First-principles data

Calculations on MoLaRa2O6 in C2/m with r²SCAN+U shifted to the HSE06 gap yield a static refractive index n(0) of 2.20, an ion-clamped dielectric constant of 4.84, a real part of the complex refractive index at 589 nm of 2.28, a long-wavelength birefringence of 0.044, an optical birefringence at 589 nm of 0.040 and a photon energy at which the direct absorption coefficient reaches 1 μm⁻¹ of 3.06 eV.